GGA-PBE run on K6AsI3 (P-31c, no. 163) finished: volume of the conventional unit cell = 1048 Å³, number of atoms in the cell = 20
rev-vdW-DF2 run on CuGeSb2S5 (P3m1, no. 156) finished: volume of the conventional unit cell (9 atoms) = 186.2 Å³, volume per atom = 20.69 Å³
BLYP run on MoOCl2 (C2/m, no. 12) (remark: it relaxed far from the starting structure) finished: volume of the conventional unit cell (16 atoms) = 560.3 Å³
PET-OMat-S (machine-learned potential) run on CoCu2 (C2/m, no. 12) finished: volume of the conventional unit cell (12 atoms) = 138.8 Å³
DFT-LDA run on HfPbO4 (Cmmm, no. 65) finished: volume of the conventional unit cell = 154.5 Å³, number of formula units Z = 2
r2SCAN meta-GGA run on CuMg3AlS5 (R3m, no. 160) finished: volume of the conventional unit cell (hexagonal axes) = 540.3 Å³, number of atoms in the cell = 30
r2SCAN meta-GGA run on LiGeBS4 (I-4, no. 82) finished: volume of the conventional unit cell (Z = 2) = 267.4 Å³, volume per atom = 19.10 Å³
r2SCAN meta-GGA run on CaSc2S4 (Pnma, no. 62) finished: volume of the conventional unit cell (28 atoms) = 581.6 Å³
GGA-PBEsol run on Sc2Co8Ni13B6 (Fm-3m) finished: volume of the conventional unit cell = 1132 Å³, number of atoms in the cell = 116
r2SCAN meta-GGA run on Ca5Y (Cm, no. 8) finished: volume of the conventional unit cell = 493.1 Å³, number of formula units Z = 2, volume per atom = 41.09 Å³
EAM (force field) run on CoCu (P63/mmc) finished: volume of the conventional unit cell (4 atoms) = 46.17 Å³
r2SCAN meta-GGA run on CaTiC (P-3, no. 147) finished: volume of the conventional unit cell (72 atoms) = 1387 Å³
DFT-LDA run on Na4Au2PSb (Amm2, no. 38) finished: volume of the conventional unit cell = 352.4 Å³, number of formula units Z = 2, volume per atom = 22.02 Å³
GGA-PBE run on CsHgIBr2 (P4/mmm, no. 123) finished: volume of the conventional unit cell = 197.4 Å³, number of formula units Z = 1, volume per atom = 39.47 Å³
EAM (force field) run on MgZrPdCu (F-43m) finished: volume of the conventional unit cell = 279.7 Å³, number of formula units Z = 4
HSE06 hybrid DFT run on Pb2ScBiO6 (Fm-3m, no. 225) finished: volume of the conventional unit cell = 563.6 Å³, number of formula units Z = 4